We ran TPSSh on Be2Sn2P3Sb in C2 and found that its theoretical energy gap is 0.92 eV.
We ran MN12-SX on tetragonal Zn2YGe in P4/mmm, No. 123 and found that its theoretical energy gap is 0.00 eV.
When tetragonal MnPd in P4/mmm, No. 123 is calculated with WC, the theoretical energy gap is 0.00 eV.
We ran PBEsol on Sr2SnS3F2 in Pnma and found that its theoretical energy gap is 1.99 eV. As measured, Sr2SnS3F2 (orthorhombic) has a band gap of 3.06 eV.
When a randomly substituted solid solution of CuGa0.5Fe0.5S2 in I-42d, No. 122 is calculated with HSE06, the theoretical energy gap is 1.69 eV.
When cubic Y3MgC in Pm-3m, No. 221 (+2% [110] uniaxial strain) is calculated with AM05, the theoretical energy gap is 0.00 eV.
When Mg2Cd3S4Se in Imm2 (on the lattice of Mg2Zn3S4Se) is calculated with HSE06, the theoretical energy gap is 3.16 eV.
When Pb2PdBr6 in P21/c is calculated with r²SCAN+rVV10, the theoretical energy gap is 1.34 eV.